Computed values

MACE-MPA-0 (machine-learned potential) predicts that C$_{5}$Si$_{3}$Ti$_{2}$ (space group I-4m2, tetragonal) has a unit cell volume (20 atoms) of 231.6 Å³ and a volume per atom of 11.58 Å³.
GFN1-xTB (tight binding) predicts that 2H-SiC (space group P63mc) has a unit cell volume of 45.27 Å³ and a number of atoms in the cell of 4.